DFT results

formula, space group, functional, result
Ba2ZrSnO6, "I4/m, tetragonal", r2SCAN, volume of the conventional unit cell 289.3 Å³; number of atoms in the cell 20
HfNbRuZn, I4/mmm, HISS, conventional cell volume (Z = 4) 263.6 Å³; volume per atom 16.47 Å³